DFT results

Q: What does r²SCAN give for Mn4Zn3Al (Im-3m, #229)?
A: The heat of formation is -0.1 eV/atom.

Q: What does r²SCAN give for LaCuSeS (P2_1/c, #14)?
A: The heat of formation is -1.6 eV/atom.

Task: estimate the r²SCAN result for B1 scandium arsenide.
Answer: heat of formation -1.6 eV/atom
When ScAs (Fm-3m) is measured, the formation enthalpy is -268 kJ/mol (298 K).

Task: estimate the r²SCAN result for TaAl (P-3m1, #164) (remark: doubtful: it includes the strain energy of another functional's geometry).
Answer: heat of formation 0.0 eV/atom
Measurements on TaAl (phase not stated) find a formation enthalpy of -19.2 kcal/mol, or -0.416 eV/atom (298 K).